Simulation summary

* Hf2ZrTiO8 (No. 121): MACE-MPA-0 (machine-learned potential) unit cell volume 269.3 Å³, number of formula units Z 2
* lithium cadmium borate (No. 2): r2SCANh unit cell volume (12 atoms) 130.4 Å³
* KCuSnTe2 (No. 62): DFT-r2SCAN unit cell volume 625.2 Å³, number of atoms in the cell 20
* Hf4CoGa (No. 124): DFT-r2SCAN unit cell volume (12 atoms) 225.6 Å³
* Lu2Si2O7 (P41212): DFT-HSE06 unit cell volume (Z = 4) 517.0 Å³, volume per atom 11.75 Å³
* Cu2Al5 (No. 139): SevenNet-0 (machine-learned potential) (remark: doubtful: it relaxed to a cell whose proportions differ from the given one's by over 8%) unit cell volume (Z = 2) 209.6 Å³, volume per atom 14.97 Å³
* TcNiP (No. 62): DFT-r2SCAN unit cell volume (Z = 4) 141.2 Å³
* Y6Al2N (Fm-3m): PET-OMAD-S (machine-learned potential) unit cell volume (36 atoms) 859.3 Å³
* Ga3AlBP5 (No. 160): r2SCANh unit cell volume (hexagonal axes) 556.8 Å³, number of formula units Z 3, volume per atom 18.56 Å³
* Cs2TlP (No. 44): r2SCAN+rVV10 unit cell volume 335.8 Å³, number of atoms in the cell 8
* MgCd2ZnTeS3 (No. 8): DFT (LDA) unit cell volume 389.9 Å³, number of formula units Z 2
* calcium acetylide-II: DFT-r2SCAN unit cell volume 193.0 Å³, number of atoms in the cell 12, volume per atom 16.08 Å³
* HfPtAl (No. 194): DFT-PBEsol unit cell volume (Z = 2) 99.84 Å³
* Mg2SeTe (No. 166): DFT-r2SCAN unit cell volume (hexagonal axes) 280.3 Å³, number of formula units Z 3
* SnGeSe2 (No. 12): PET-OMAD-S (machine-learned potential) unit cell volume (8 atoms) 190.2 Å³
* Zr3C (No. 166): r2SCAN+D3(BJ)-ATM unit cell volume (hexagonal axes, Z = 3) 224.1 Å³, volume per atom 18.68 Å³
* HgPbGe4Se4Te2 (No. 8): DFT-PBEsol unit cell volume (Z = 2) 585.9 Å³
* Cu5Ni7 (No. 156): PET-OMat-S (machine-learned potential) unit cell volume (12 atoms) 133.9 Å³
* MnFe2Co (No. 187): RPBE (remark: doubtful) unit cell volume (4 atoms) 44.37 Å³
* pseudocubic Si3P4 (No. 215): r2SCAN+D3(BJ) unit cell volume (7 atoms) 128.4 Å³, volume per atom 18.34 Å³
* Ta2AuAg (No. 47): MACE-MPA-0 (machine-learned potential) unit cell volume 69.56 Å³, number of atoms in the cell 4, volume per atom 17.39 Å³
* BaSr3H4N4 (Imm2): SCAN unit cell volume 378.6 Å³, number of formula units Z 2
* Pt2AsTe (No. 187): HISS unit cell volume (4 atoms) 77.82 Å³, volume per atom 19.46 Å³
* RuNi2Al3 (No. 164): HSEsol unit cell volume 72.06 Å³, number of atoms in the cell 6
* ThNF (P4/nmm): DFT-HSE06 unit cell volume (6 atoms) 95.82 Å³
* Zr3Ir2RhGa3 (No. 189): DFT-HSE06 unit cell volume 152.6 Å³, number of atoms in the cell 9
* VTi3C4 (No. 139): PET-MAD-S 1.6 (machine-learned potential) unit cell volume (Z = 2) 159.0 Å³
* Fe2RuGa (No. 225): SevenNet-l3i5 (machine-learned potential) unit cell volume 209.7 Å³, number of atoms in the cell 16, volume per atom 13.11 Å³
* LaCuO3 (No. 167): DFT-PBEsol unit cell volume (hexagonal axes) 339.0 Å³, number of atoms in the cell 30
* GaInBN3 (No. 156): SevenNet-l3i5 (machine-learned potential) unit cell volume 134.4 Å³, number of atoms in the cell 12
* nickel titanium (No. 129): MS-B86bl unit cell volume (Z = 2) 53.96 Å³
* thallium vanadium sulfide (No. 217): r2SCANh unit cell volume 437.4 Å³, number of atoms in the cell 16, volume per atom 27.34 Å³